DFT results

We ran PBEsol on ZnFeTe2 in P-3m1 and found that its cell volume (4 atoms) is 76.96 Å³.
When Sr3B2N4 in Pm-3m is calculated with r2SCAN, the cell volume is 445.0 Å³, the number of atoms in the cell is 27 and the volume per atom is 16.48 Å³.
We ran r2SCAN on Sc8Ge3SiTe4 in R-3m and found that its cell volume (hexagonal axes) is 1119 Å³ and its number of formula units Z is 3.
When Cd2SiO4 (cadmium orthosilicate) in R-3 is calculated with HSE06, the cell volume (hexagonal axes) is 1943 Å³ and the number of formula units Z is 18.
When Mn2O3 (manganic oxide) in C2/c is calculated with r2SCAN+U, the cell volume is 207.2 Å³ and the number of formula units Z is 4.
When Ta2Ni3Rh in R-3m is calculated with r2SCAN, the cell volume (hexagonal axes, Z = 3) is 239.6 Å³.
When Y3TiN4 in Cmmm is calculated with r2SCAN, the cell volume (16 atoms) is 210.7 Å³.
We ran PET-OMAD-S (machine-learned potential) on Hf3AlN2 in Immm and found that its cell volume (Z = 2) is 172.9 Å³.